Compound & Symmetry & Method & Result \\
\hline
Sn$_{2}$NbS$_{2}$Se$_{4}$ & #156 & r²SCAN+D3(BJ) & unit cell volume (Z = 1) 214.4 Å³ \\
Zn$_{8}$Hg$_{2}$S$_{2}$Te$_{5}$Se$_{3}$ & #5 & optPBE-vdW & unit cell volume 1096 Å³; number of formula units Z 2 \\
chalcopyrite LiInTe2 & I-42d & r²SCAN & volume of the unit cell (Z = 4) 534.4 Å³; volume per atom 33.40 Å³ \\
BeMgTe$_{2}$ & #29 & r²SCAN+rVV10 & volume of the conventional unit cell 878.4 Å³; number of atoms in the cell 32; volume per atom 27.45 Å³ \\